DFT results

[a learned potential, quasi-harmonic to first order, on a structure that the potential relaxed and DFT didn't] tetragonal Ru7Sc4SiAs5 in I4mm, No. 107: thermal expansion along c at 300 K by a learned potential = 8.6 10⁻⁶/K
[PET-OMat, quasi-harmonic to first order, on a structure that the potential relaxed and DFT didn't] tetragonal AlRhLaSi2 in I4mm, No. 107: thermal expansion along c at 300 K by a learned potential = 15.7 10⁻⁶/K
[a learned potential, quasi-harmonic to first order, on a structure that the potential relaxed and DFT didn't] perovskite MgKF3: thermal expansion along c at 300 K by a learned potential = 17.6 10⁻⁶/K
[a learned potential, quasi-harmonic to first order, on a structure that the potential relaxed and DFT didn't] hexagonal Ga4Ni4Nb in P63/mmc, No. 194: thermal expansion along c at 300 K by a learned potential = 8.4 10⁻⁶/K
[a learned potential, quasi-harmonic to first order, on a structure that the potential relaxed and DFT didn't] LiCo2CrO4 in Cmmm: thermal expansion along c at 300 K by a learned potential = 10.1 10⁻⁶/K
[a learned potential, quasi-harmonic to first order, on a structure that the potential relaxed and DFT didn't] tetragonal Ni2NdAs2 in I4/mmm, No. 139: thermal expansion along c at 300 K by a learned potential = 12.2 10⁻⁶/K
[a learned potential, quasi-harmonic to first order, on a structure that the potential relaxed and DFT didn't] cubic Zn3Ni3Si4 in Im-3m, No. 229: thermal expansion along c at 300 K by a learned potential = 12.3 10⁻⁶/K